{"formula": "Nb2S3", "sg": "P21/m", "xc": "DFT (r2SCAN)", "magnetization [T]": 0.019, "spin polarisation P(E_F) [%]": 34}
{"formula": "KCdNpCl6", "sg": "P-31c", "xc": "r2SCAN+rVV10", "magnetization [T]": 0.17}